DFT results

When Sr2As (space group I4/mmm) is calculated with r2SCAN+rVV10, the atomization energy per atom is 3.38 eV atom⁻¹ and the mass density is 4.29 g/cm^3.